DFT results

Ag2ScAlSe4 (silver scandium aluminum selenide) (Pmn21, orthorhombic) by r2SCAN+rVV10 -> field gradient Vzz (Ag) -4.74 ×10²¹ V/m², field gradient's asymmetry (Ag) 0.28, field gradient Vzz (Sc) 1.49 ×10²¹ V/m², field gradient's asymmetry (Sc) 0.69, quadrupole coupling size (Sc) 7.91 MHz, highest NQR line (Sc) 1.61 MHz
LaMnPdSi2 (I-4m2) by r2SCAN meta-GGA -> field gradient Vzz (La) 0.36 ×10²¹ V/m², field gradient's asymmetry (La) 0.00, quadrupole coupling size (La) 1.79 MHz, highest NQR line (La) 0.383 MHz, field gradient Vzz (Mn) 0.04 ×10²¹ V/m², field gradient's asymmetry (Mn) 0.00